Calculated properties

| Compound | Symmetry | System | Theory | Remark | Result |
|---|---|---|---|---|---|
| monoclinic ScSbO4 | P21/c | - | GGA-PBEsol | - | lowest optical phonon at the zone centre (negative if imaginary) 112.9 cm⁻¹; mean electronic relative permittivity 4.646; mean lattice thermal conductivity at 300 K 17.93 W/(m K); mean lattice thermal conductivity at 300 K with a single isotope of each element 17.99 W/(m K); long-wavelength refractive index (mean over directions) 2.155 |
| SrV2PdO8 | P-3 | - | r²SCAN | - | lowest optical phonon at the zone centre (negative if imaginary) 55.87 cm⁻¹; mean electronic relative permittivity 5.383; long-wavelength refractive index (mean over directions) 2.320; birefringence (extraordinary less ordinary index) -0.241 |
| tetragonal LiRuBr4 | I-4 | - | r²SCAN | doubtful: a missing or small moment may come from starting with too little spin, or none | lowest optical phonon at the zone centre (negative if imaginary) -148.9 cm⁻¹ |
| monoclinic GaSCl | P21/m | at the lattice parameters of AlSCl | rVV10 | - | lowest optical phonon at the zone centre (negative if imaginary) 64.90 cm⁻¹ |
| hexagonal NiB2 | P63/mmc | - | HSE06 | - | lowest optical phonon at the zone centre (negative if imaginary) 201.6 cm⁻¹ |
| wurtzite MgSe | - | under uniaxial strain of +2.25% in the [1-100] direction, other dimensions fixed | PET-OMat-S+D3(BJ) (machine-learned potential) | - | lowest optical phonon at the zone centre (negative if imaginary) 55.02 cm⁻¹ |
| rhombohedral SnZnSe2 | R3m | under an applied pressure of 4 GPa | rVV10 | - | lowest optical phonon at the zone centre (negative if imaginary) 36.84 cm⁻¹ |
| wurtzite GaAs | P63mc | - | HSE06 | - | lowest optical phonon at the zone centre (negative if imaginary) 61.20 cm⁻¹ |
| Cd2Zn3S3Se2 | R3m | - | Stillinger-Weber (force field) | - | lowest optical phonon at the zone centre (negative if imaginary) 43.59 cm⁻¹ |
| orthorhombic V3Mn | Cmmm | - | HSE06 | - | lowest optical phonon at the zone centre (negative if imaginary) 156.3 cm⁻¹ |
| orthorhombic Pt4PdNi | Cmmm | - | MACE-MPA-0 (machine-learned potential) | - | lowest optical phonon at the zone centre (negative if imaginary) -35.55 cm⁻¹ |
| trigonal SnSi3 | P-3m1 | under uniaxial strain of +1.5% in the [0001] direction | GGA-PBEsol | - | lowest optical phonon at the zone centre (negative if imaginary) 46.57 cm⁻¹; mean lattice thermal conductivity at 300 K 40.46 W/(m K); lattice thermal conductivity across the c axis at 300 K 46.66 W/(m K); lattice thermal conductivity along the c axis at 300 K 28.06 W/(m K); mean lattice thermal conductivity at 300 K with a single isotope of each element 45.07 W/(m K) |
| monoclinic Zn4SSeTe2 | Cm | - | SevenNet-0 (machine-learned potential) | - | lowest optical phonon at the zone centre (negative if imaginary) 39.99 cm⁻¹ |
| chalcopyrite CdSiAs2 | - | - | GGA-PBEsol | - | lowest optical phonon at the zone centre (negative if imaginary) 44.89 cm⁻¹; mean lattice thermal conductivity at 300 K 6.855 W/(m K); lattice thermal conductivity across the c axis at 300 K 7.145 W/(m K); lattice thermal conductivity along the c axis at 300 K 6.276 W/(m K); mean lattice thermal conductivity at 300 K with a single isotope of each element 6.958 W/(m K) |
| tetragonal Ti2PdCoZn2In2 | P-4m2 | - | PET-OMat-S (machine-learned potential) | - | lowest optical phonon at the zone centre (negative if imaginary) 25.02 cm⁻¹ |
| tetragonal Ag2ZnBr4 | I-4 | - | HISS+SOC | - | lowest optical phonon at the zone centre (negative if imaginary) 28.67 cm⁻¹ |
| tetragonal BaMgCu | P4/nmm | - | WC | doubtful: it relaxed to a cell whose proportions differ from the given one's by over 8% | lowest optical phonon at the zone centre (negative if imaginary) 60.27 cm⁻¹ |
| TaAg2Cu3 | P4mm | at 4 GPa | r²SCAN | - | lowest optical phonon at the zone centre (negative if imaginary) 77.07 cm⁻¹ |
| rhombohedral MgRh5 | R32 | -1.2% (0001) biaxial strain | GGA-PBEsol | - | lowest optical phonon at the zone centre (negative if imaginary) 120.9 cm⁻¹ |
| Pb2GeO4 | P1 | on the lattice of SnPb2O4 | r2SCAN+rVV10 | - | lowest optical phonon at the zone centre (negative if imaginary) 48.22 cm⁻¹ |
| TiReS3Se | P3m1 | - | rVV10 | - | lowest optical phonon at the zone centre (negative if imaginary) 29.53 cm⁻¹ |
| ZrNbV4 | F-43m | - | HSE06 | - | lowest optical phonon at the zone centre (negative if imaginary) 161.6 cm⁻¹ |
| AlP3 | R-3m | - | optPBE-vdW | - | lowest optical phonon at the zone centre (negative if imaginary) 145.6 cm⁻¹ |
| NaCl-type GaTe | - | under uniaxial strain of -3% in the [111] direction, other dimensions fixed | r²SCAN | - | lowest optical phonon at the zone centre (negative if imaginary) 80.75 cm⁻¹ |
| rhombohedral Sr2AuO2Cl | R-3m | - | GGA-PBEsol | - | lowest optical phonon at the zone centre (negative if imaginary) 53.86 cm⁻¹; mean electronic relative permittivity 3.849; long-wavelength refractive index (mean over directions) 1.962; birefringence (extraordinary less ordinary index) -0.039 |
| AuAlS2 | P2/c | +0.75% uniaxial strain along [001] | HSE06 | - | lowest optical phonon at the zone centre (negative if imaginary) 45.93 cm⁻¹ |
| stannite-type Cu2HgSiTe4 | - | under uniaxial strain of +0.8% in the [100] direction | PET-OMat-S (machine-learned potential) | - | lowest optical phonon at the zone centre (negative if imaginary) 31.53 cm⁻¹ |
| orthorhombic Hf2SSeTe2 | Imm2 | - | GGA-PBEsol | - | lowest optical phonon at the zone centre (negative if imaginary) 54.88 cm⁻¹ |
| AlInSe3 | R3m | - | rev-vdW-DF2 | - | lowest optical phonon at the zone centre (negative if imaginary) 30.10 cm⁻¹ |
| cubic CoAlSi | F-43m | - | N12 | - | lowest optical phonon at the zone centre (negative if imaginary) 297.0 cm⁻¹ |
| tetragonal BeAg2SnS4 | I-4 | - | GGA-PBEsol | - | lowest optical phonon at the zone centre (negative if imaginary) 35.51 cm⁻¹ |
| trigonal In2Al4N5P | P3m1 | at the lattice parameters of Ga2Al4N5P | GGA-PBEsol | - | lowest optical phonon at the zone centre (negative if imaginary) 23.82 cm⁻¹ |